{"compound": "Zr3O2S", "space_group": "P6_3/mmc", "method": "PBEsol", "computed E_gap [eV]": 0.0}
{"compound": "SrBeZr2N4", "space_group": "Cmcm", "method": "HSE06", "computed E_gap [eV]": 1.5}
{"compound": "Rb3AuSn4", "space_group": "Pmmn", "method": "HSE06", "computed E_gap [eV]": 1.0}
{"compound": "InSb2S4F", "space_group": "C2/m", "method": "r2SCAN+rVV10", "computed E_gap [eV]": 1.4}
{"compound": "C6H5O4N3", "space_group": "P-1", "method": "HSE06", "computed E_gap [eV]": 3.2}
{"compound": "Al2B3N5", "space_group": "I-4m2", "system": "under 2 GPa", "method": "HSE06", "computed E_gap [eV]": 3.7}
{"compound": "HfZr2S6", "space_group": "P-31m", "method": "rev-vdW-DF2", "computed E_gap [eV]": 0.7}
{"compound": "Cs2Hg(CO3)2", "space_group": "C2/m", "method": "r2SCAN", "computed E_gap [eV]": 1.4}
{"compound": "Ba2Ga2Al2Se7S", "space_group": "Cm", "method": "PBEsol", "computed E_gap [eV]": 1.8}
{"compound": "Ni2SbTe", "space_group": "P-6m2", "method": "r2SCAN", "computed E_gap [eV]": 0.0}
{"compound": "PtAu3", "space_group": "C2/m", "system": "+2.4% (001) biaxial strain, out-of-plane dimension fixed", "method": "HISS+SOC", "computed E_gap [eV]": 0.0}
{"compound": "Cr7Ge", "space_group": "Pm-3", "system": "under biaxial strain of +2% in the (111) plane", "method": "HSE06", "computed E_gap [eV]": 0.0}
{"compound": "Nb2TaMo", "space_group": "Pmmm", "system": "constrained to the Nb2WMo lattice", "method": "r2SCAN", "computed E_gap [eV]": 0.0}
{"compound": "Zr2Co", "space_group": "I4/mcm", "method": "HISS+SOC", "computed E_gap [eV]": 0.0, "experiment": "band gap = 0 eV (a metal, no gap)"}
{"compound": "K2Sr2Mg5Ti2Sb6TeO30", "space_group": "P3", "method": "HSE06", "computed E_gap [eV]": 4.6}
{"compound": "TlSnF7", "space_group": "P21/c", "method": "r2SCAN", "computed E_gap [eV]": 2.9}
{"compound": "Sr2Bi2O2S3", "space_group": "C2/m", "method": "RS-DDH", "computed E_gap [eV]": 2.2}
{"compound": "YNiHf2N4", "space_group": "Cmcm", "method": "HSE06", "computed E_gap [eV]": 0.5}
{"compound": "NbGe", "system": "(001)-oriented film, ≈10 Å thick, Nb → Mn substitution at the outermost Nb sites", "method": "HSE06", "computed E_gap [eV]": 0.0}
{"compound": "Au8Al2Sn", "space_group": "C2/m", "method": "HSE06", "computed E_gap [eV]": 0.0}
{"compound": "ICl", "space_group": "P21/c", "method": "r2SCANh", "computed E_gap [eV]": 2.7}
{"compound": "SrCo2(PO4)2", "space_group": "P-1", "method": "HSE06", "computed E_gap [eV]": 4.5}
{"compound": "TiGeO4", "space_group": "I41/amd", "method": "DD-r2SCANH", "computed E_gap [eV]": 4.6}
{"compound": "PbNd3Sn3TaO14", "space_group": "P2_1", "method": "HSE06", "remark": "4f levels left out", "computed E_gap [eV]": 4.1}
{"compound": "AgAu2Zn", "space_group": "Immm", "method": "r2SCAN", "computed E_gap [eV]": 0.0}
{"compound": "Sr2Al2SiO7", "space_group": "P21", "method": "HSE06", "computed E_gap [eV]": 6.0, "experiment": "Sr2Al2SiO7 (tetragonal, P-421m): optical gap = 5.72 eV (powder, host absorption edge, undoped, diffuse reflectance)"}
{"compound": "LuSe2", "space_group": "Pmmn", "system": "+3% [100] uniaxial strain, lateral dimensions fixed", "method": "HSE06", "remark": "doubtful: the cells may differ in a second way, such as a distortion that only some of them made, so their differences needn't come from the stated change", "computed E_gap [eV]": 0.5}
{"compound": "Ag3Ni3PdO8", "space_group": "C2/m", "method": "HSE06", "computed E_gap [eV]": 0.6}
{"compound": "stannic sulfide (SnS2)", "space_group": "I-42d", "method": "HSE06", "computed E_gap [eV]": 2.8, "experiment": "SnS2 (hexagonal, P-3m1): band gap = 2.3 eV"}
{"compound": "CsScS2", "space_group": "C2/c", "method": "HSE06", "computed E_gap [eV]": 3.8}
{"compound": "BiGaSeO6", "space_group": "P312", "method": "HSE06", "computed E_gap [eV]": 3.0}
{"compound": "Y5Rh2O12", "space_group": "C2/m", "method": "r2SCAN", "computed E_gap [eV]": 0.0}